DFT results

Compound & Symmetry & Theory & Result \\
\hline
RbLuMnS3 & Cmcm & r²SCAN+rVV10 & occupied Mn 3d band center relative to the valence band maximum -2.40 eV; 3p-projected electron count per S site in the occupied bands 4.9; occupied S 3p band center relative to the valence band maximum -2.43 eV \\
ZrLa$_2$Te$_5$ & Pnma, no. 62 & r²SCAN+rVV10 & occupied Te 5s band center relative to the valence band maximum -11.05 eV; 5p-projected electron count per Te site in the occupied bands 4.4; occupied Te 5p band center relative to the valence band maximum -2.69 eV \\
Pb$_4$SeCl$_6$ & Cm, no. 8 & r²SCAN+rVV10 & occupied Cl 3p band center relative to the valence band maximum -2.64 eV \\
AcLiSbH & P3m1, no. 156 & r2SCAN meta-GGA & occupied Sb 5p band center relative to the valence band maximum -1.16 eV; 1s-projected electron count per H site in the occupied bands 1.2; occupied H 1s band center relative to the valence band maximum -3.07 eV \\
Fe$_2$TlCs$_3$Cl$_8$ & C2, no. 5 & r²SCAN+U+rVV10 & occupied Fe 3d band center relative to the valence band maximum -3.51 eV; 3p-projected electron count per Cl site in the occupied bands 5.7; occupied Cl 3p band center relative to the valence band maximum -2.42 eV \\
Sn$_2$PaK$_3$Te$_6$ & C2/m, no. 12 & r²SCAN+rVV10 & occupied Sn 5s band center relative to the valence band maximum -5.49 eV; 5p-projected electron count per Sn site in the occupied bands 1.8; 5s-projected electron count per Te site in the occupied bands 1.7; occupied Te 5s band center relative to the valence band maximum -10.49 eV; 5p-projected electron count per Te site in the occupied bands 4.6; occupied Te 5p band center relative to the valence band maximum -1.93 eV \\
VTlRbI$_6$ & P312, no. 149 & r²SCAN+U+rVV10 & occupied V 3d band center relative to the valence band maximum -0.82 eV; 5p-projected electron count per I site in the occupied bands 5.3; occupied I 5p band center relative to the valence band maximum -1.79 eV \\
AgTl$_2$Br$_2$Cl$_2$ & Pmm2, no. 25 & r²SCAN+rVV10 & occupied Br 4p band center relative to the valence band maximum -2.08 eV; 3p-projected electron count per Cl site in the occupied bands 5.4; occupied Cl 3p band center relative to the valence band maximum -2.55 eV \\
CuLaSrTe$_3$ & P2$_1$/m, no. 11 & r²SCAN+rVV10 & occupied Te 5s band center relative to the valence band maximum -10.85 eV; 5p-projected electron count per Te site in the occupied bands 4.8; occupied Te 5p band center relative to the valence band maximum -2.46 eV \\
CsLi2UBr6 & C2/c & r²SCAN+U & occupied Br 4p band center relative to the valence band maximum -3.25 eV \\
CmSeBr & P21/c & r²SCAN+rVV10 & occupied Br 4p band center relative to the valence band maximum -2.96 eV \\
KTl2RuCl6 & Pmmn & r²SCAN+rVV10 & occupied Ru 4d band center relative to the valence band maximum -2.35 eV; 3p-projected electron count per Cl site in the occupied bands 5.4; occupied Cl 3p band center relative to the valence band maximum -3.22 eV \\